Calculated properties

At the DFT (r2SCAN) level, a-Si0.52B0.28Ba0.1Ge0.1O1.76 (remark: a learned potential made the glass) shows an ε(0) of 5.21. According to DFT (r2SCAN), a-La0.53Hf0.23Zr0.17Si0.07O1.735 (remark: a learned potential made the glass) has an ε(0) of 22.632. According to DFT (r2SCAN), a-Al0.9Nb0.1O1.6 (remark: a learned potential made the glass) has an ε(0) of 9.532. According to DFT (r2SCAN), a-Al0.84Hf0.16O1.58 (remark: a learned potential made the glass) has an ε(0) of 9.718. According to DFT (r2SCAN), a-Na0.34Al0.31Si0.2Mg0.15O1.185 (remark: a learned potential made the glass) has an ε(0) of 7.48. At the DFT (r2SCAN) level, amorphous hafnium scandium oxynitride (Sc/(Hf+Sc) = 0.09, N/(N+O) = 0.29) (remark: a learned potential made the glass) shows an ε(0) of 22.069. According to DFT (r2SCAN), amorphous Si35Al34La31 oxide (remark: a learned potential made the glass) has an ε(0) of 12.105. At the DFT (r2SCAN) level, amorphous Ge27In18Se55 (remark: a learned potential made the glass) shows an ε(0) of 17.769.